First-principles data

| formula | space group | functional | result |
|---|---|---|---|
| Y4MgS2 | Cmcm | r²SCAN | conventional cell volume 716.0 Å³; number of atoms in the cell 28 |
| SrNiH6 (strontium nickel hydride) | R-3m | HSE06 | conventional cell volume (hexagonal axes, Z = 3) 225.7 Å³ |